r2SCAN meta-GGA predicts that Au2SiSb (R-3m) has a ρ0λ within the basal plane of 8.098 10⁻¹⁶ Ω m² and a ρ0λ along c of 9.337 10⁻¹⁶ Ω m².

r2SCAN meta-GGA predicts that Ti2Ru (I4/mmm, No. 139) has a ρ0λ within the basal plane of 7.244 10⁻¹⁶ Ω m² and a ρ0λ along c of 20.44 10⁻¹⁶ Ω m².

r2SCAN meta-GGA predicts that CaF2-type cobalt disilicide (-3% [111] uniaxial strain, lateral dimensions fixed) has a ρ0λ within the basal plane of 9.219 10⁻¹⁶ Ω m², a ρ0λ along c of 9.082 10⁻¹⁶ Ω m², a strain energy of 12.81 meV/atom and a σ_uniaxial (tensile > 0) of -11.20 GPa.

GGA-PBEsol gives Ru3Zn (I4/mmm, No. 139) a ρ0λ within the basal plane of 4.954 10⁻¹⁶ Ω m², a ρ0λ along c of 15.91 10⁻¹⁶ Ω m², a νH of 0.328, a vL (polycrystal) of 6.004 km/s, a S-wave velocity of the polycrystalline material of 3.041 km/s and a Debye temperature from elastic constants of 428.1 K.

SCAN+rVV10 gives face-centered cubic metallic silver (biaxial ε∥ = +3%, (111) plane) a ρ0λ within the basal plane of 8.899 10⁻¹⁶ Ω m² and a ρ0λ along c of 8.419 10⁻¹⁶ Ω m².

r2SCAN meta-GGA gives ordered CoGa0.5Al0.5 (P4/mmm, No. 123) a ρ0λ within the basal plane of 16.21 10⁻¹⁶ Ω m² and a ρ0λ along c of 20.88 10⁻¹⁶ Ω m².

r2SCAN meta-GGA predicts that ScHfP2 (R-3m, No. 166) has a ρ0λ within the basal plane of 12.56 10⁻¹⁶ Ω m² and a ρ0λ along c of 13.48 10⁻¹⁶ Ω m².

DFT-LDA predicts that γ-titanium monoaluminide (P4/mmm, No. 123) has a ρ0λ within the basal plane of 8.080 10⁻¹⁶ Ω m² and a ρ0λ along c of 10.23 10⁻¹⁶ Ω m².

r2SCAN meta-GGA predicts that SrCa2Ga (P4mm) has a ρ0λ within the basal plane of 21.11 10⁻¹⁶ Ω m² and a ρ0λ along c of 16.33 10⁻¹⁶ Ω m².

GGA-PBEsol gives SrMgPtGe2 (I-4m2, No. 119) a ρ0λ within the basal plane of 17.77 10⁻¹⁶ Ω m², a ρ0λ along c of 22.44 10⁻¹⁶ Ω m², a νH of 0.256, a vL (polycrystal) of 4.337 km/s, a S-wave velocity of the polycrystalline material of 2.483 km/s and a Debye temperature from elastic constants of 302.1 K.

r2SCAN meta-GGA gives niobium monoarsenide (P4/nmm, No. 129) a ρ0λ within the basal plane of 14.05 10⁻¹⁶ Ω m² and a ρ0λ along c of 33.86 10⁻¹⁶ Ω m².